Calculated properties

[LDA] CrAu3 (space group Pm-3m), +2% biaxial strain in the (001) plane: net magnetic moment μ = 1.10 μB/atom
[r²SCAN+D3(BJ)] rhombohedral As₂S₂Se (space group R-3m): effective mass of electrons = 0.19 m0
[r2SCAN] triclinic RbAu(SO₄)₂ (space group P-1), at a temperature of 300 K: lattice thermal conductivity κ_L = 1.2 W/m-K, lattice contribution to thermal conductivity in the isotopically pure limit = 1.2 W/m-K, lattice thermal conductivity at a grain size of 100 nm = 1.1 W/m-K, C_V = 1.86 MJ/(m³ K)
[r2SCAN] rhombohedral Sc₃GaO₆ (space group R-3): ρ_calc = 4.39 g/cm3, signed distance to the hull of all other phases (positive above) = 11 meV/atom, crystal binding energy relative to isolated atoms = 6.58 eV/atom
[HSE06] NaZnInCl6 (space group P-31c): calculated bandgap energy = 5.10 eV
[r²SCAN+rVV10] triclinic TlAuI₂Br₆ (space group P-1): formation enthalpy = -0.27 eV/atom
[r2SCAN] ScMg2In (space group Cmcm): width of the hyperbolic frequency range = 0.00 eV, average interband dielectric loss factor ε″ over the 800–2500 nm band = 30
[r2SCAN] hexagonal Sc₂HfNi₉ (space group P6₃/mmc): principal EFG component V_zz at the Sc site = 0.17 ×10²¹ V/m², asymmetry parameter of the electric field gradient at Sc = 0.00, Sc NQCC (absolute value) = 0.911 MHz, highest NQR transition frequency for Sc = 0.195 MHz, principal EFG component V_zz at the Hf site = 20.0 ×10²¹ V/m², asymmetry parameter of the electric field gradient at Hf = 0.00
[r²SCAN+rVV10] trigonal KLiIn₂I₈ (space group P-3): average Bader charge of K = 0.91 e, average Bader charge of Li = 0.91 e, average Bader charge of In = 1.14 e, average Bader charge of I = -0.51 e
[r2SCAN] K2NiF4-type Ca₂SiO₄, at a temperature of 300 K: phonon frequency at 50% of cumulative κ_lat (grain size 100 nm) = 168 cm⁻¹, phonon frequency at 90% of cumulative κ_lat (grain size 100 nm) = 482 cm⁻¹
[r²SCAN+rVV10] Ba2SrGa2As4 (space group C2/m): mean Ba on-site force constant = 55 N/m, mean Sr on-site force constant = 86 N/m, mean Ga on-site force constant = 105 N/m, mean As on-site force constant = 96 N/m
[r2SCAN] monoclinic YAl₃N₄ (space group Cm): effective mass of electrons = 0.30 m0